Simulation summary

At the r²SCAN+rVV10 level, NaSn2Sb2 (space group R-3m) shows a real part of the dielectric constant at a wavelength of 633 nm of 14 and an imaginary relative permittivity (2nk) at 633 nm of 19.
At the DFT-r2SCAN level, Ta4NbRu3 intermetallic (space group No. 123) shows a real part of the dielectric constant at a wavelength of 633 nm of 13 and an imaginary relative permittivity (2nk) at 633 nm of 44.
According to DFT-r2SCAN, MgPt9Sn2 intermetallic (space group No. 123) has a real part of the dielectric constant at a wavelength of 633 nm of 7.7 and an imaginary relative permittivity (2nk) at 633 nm of 41.
According to DFT-r2SCAN, the magnesium iridium silicide Mg4Ir7Si6 (space group No. 229) has a real part of the dielectric constant at a wavelength of 633 nm of 9.5 and an imaginary relative permittivity (2nk) at 633 nm of 13.
At the DFT-r2SCAN level, the calcium silver silicide CaAg2Si2 (space group No. 129) shows a real part of the dielectric constant at a wavelength of 633 nm of -9.2 and an imaginary relative permittivity (2nk) at 633 nm of 8.6.
According to r²SCAN+rVV10, the cesium tin iodide CsSnI4 (space group No. 63) has a real part of the dielectric constant at a wavelength of 633 nm of 5.2 and an imaginary relative permittivity (2nk) at 633 nm of 1.3.
At the r²SCAN+rVV10 level, the gold tin selenide AuSn3Se4 (space group No. 139) shows a real part of the dielectric constant at a wavelength of 633 nm of 2.6 and an imaginary relative permittivity (2nk) at 633 nm of 39.
According to DFT-r2SCAN, AgAu8Ga2 intermetallic (space group No. 12) has a real part of the dielectric constant at a wavelength of 633 nm of -19 and an imaginary relative permittivity (2nk) at 633 nm of 13.
According to DFT-r2SCAN, the tantalum niobium aluminum boride TaNb2AlB8 (space group No. 191) has a real part of the dielectric constant at a wavelength of 633 nm of -6.2 and an imaginary relative permittivity (2nk) at 633 nm of 22.
According to DFT-r2SCAN, Mg4Rh3Pd intermetallic (space group No. 139) has a real part of the dielectric constant at a wavelength of 633 nm of -7.6 and an imaginary relative permittivity (2nk) at 633 nm of 16.
At the r²SCAN+U level, NiFeB2O6 (space group No. 148) shows a real part of the dielectric constant at a wavelength of 633 nm of 2.2 and an imaginary relative permittivity (2nk) at 633 nm of 1.7.
At the DFT-r2SCAN level, SrAuIn2 intermetallic (space group No. 63) shows a real part of the dielectric constant at a wavelength of 633 nm of -0.72 and an imaginary relative permittivity (2nk) at 633 nm of 19.
According to DFT-r2SCAN, CrRh3 intermetallic (space group No. 221) has a real part of the dielectric constant at a wavelength of 633 nm of -24 and an imaginary relative permittivity (2nk) at 633 nm of 27.
According to DFT-r2SCAN, YMgRh4 intermetallic (space group No. 216) has a real part of the dielectric constant at a wavelength of 633 nm of -13 and an imaginary relative permittivity (2nk) at 633 nm of 26.
At the DFT-r2SCAN level, Y4PS3 (space group Pm-3m) shows a real part of the dielectric constant at a wavelength of 633 nm of -3.6 and an imaginary relative permittivity (2nk) at 633 nm of 1.4.
At the DFT-r2SCAN level, Sc3HfIr2 intermetallic (space group No. 26) shows a real part of the dielectric constant at a wavelength of 633 nm of 3.5 and an imaginary relative permittivity (2nk) at 633 nm of 19.
According to DFT-r2SCAN, NiRh5Al4 intermetallic (space group No. 123) has a real part of the dielectric constant at a wavelength of 633 nm of -0.28 and an imaginary relative permittivity (2nk) at 633 nm of 24.
At the DFT-r2SCAN level, Ca2Au7Ga2 intermetallic (space group No. 12) shows a real part of the dielectric constant at a wavelength of 633 nm of -12 and an imaginary relative permittivity (2nk) at 633 nm of 12.
According to DFT-r2SCAN, CoCu3Be4 (space group P4/mmm) has a real part of the dielectric constant at a wavelength of 633 nm of -15 and an imaginary relative permittivity (2nk) at 633 nm of 13.
At the DFT-r2SCAN level, VFe4Pd intermetallic (space group No. 216) shows a real part of the dielectric constant at a wavelength of 633 nm of -0.24 and an imaginary relative permittivity (2nk) at 633 nm of 25.
According to DFT-r2SCAN, LaNi4Cu intermetallic (space group No. 65) has a real part of the dielectric constant at a wavelength of 633 nm of -5.2 and an imaginary relative permittivity (2nk) at 633 nm of 25.
At the DFT-r2SCAN level, Ta2Mo9 intermetallic (space group No. 12) shows a real part of the dielectric constant at a wavelength of 633 nm of -1.4 and an imaginary relative permittivity (2nk) at 633 nm of 30.
At the DFT-r2SCAN level, PdAuGe2 (space group P-3m1) shows a real part of the dielectric constant at a wavelength of 633 nm of -16 and an imaginary relative permittivity (2nk) at 633 nm of 21.
According to DFT-r2SCAN, LaCu2Ag (space group Cmcm) has a real part of the dielectric constant at a wavelength of 633 nm of -8.6 and an imaginary relative permittivity (2nk) at 633 nm of 10.
According to DFT-r2SCAN, Nb2PdGa3 intermetallic (space group No. 194) has a real part of the dielectric constant at a wavelength of 633 nm of 6.3 and an imaginary relative permittivity (2nk) at 633 nm of 23.
At the DFT-r2SCAN level, MnCoRuGe (space group F-43m) shows a real part of the dielectric constant at a wavelength of 633 nm of 17 and an imaginary relative permittivity (2nk) at 633 nm of 23.
At the r²SCAN+rVV10 level, the mercury gallium chloride Hg2GaCl (space group No. 11) shows a real part of the dielectric constant at a wavelength of 633 nm of 12 and an imaginary relative permittivity (2nk) at 633 nm of 12.
According to r²SCAN+rVV10, Ta3CSe3 (space group R-3) has a real part of the dielectric constant at a wavelength of 633 nm of 8.3 and an imaginary relative permittivity (2nk) at 633 nm of 12.
According to DFT-r2SCAN, Sc4ZrNi5 intermetallic (space group No. 123) has a real part of the dielectric constant at a wavelength of 633 nm of 0.76 and an imaginary relative permittivity (2nk) at 633 nm of 8.5.
According to DFT-r2SCAN, the praseodymium cobalt boride PrCo4B (space group No. 191) has a real part of the dielectric constant at a wavelength of 633 nm of -2.3 and an imaginary relative permittivity (2nk) at 633 nm of 23.
At the DFT-r2SCAN level, Ti2TaZn3 (space group P4/mmm) shows a real part of the dielectric constant at a wavelength of 633 nm of 1.6 and an imaginary relative permittivity (2nk) at 633 nm of 18.
According to DFT-r2SCAN, Rh6Zn5Sn intermetallic (space group No. 65) has a real part of the dielectric constant at a wavelength of 633 nm of 0.72 and an imaginary relative permittivity (2nk) at 633 nm of 17.